At the DFT-r2SCAN level, PuOsB4 (space group Pbam) shows a net moment of 0.00 μB/atom.
According to r2SCAN+U, Fe2O(SO4)2·6H2O (space group P-1) has a bulk modulus of 18 GPa.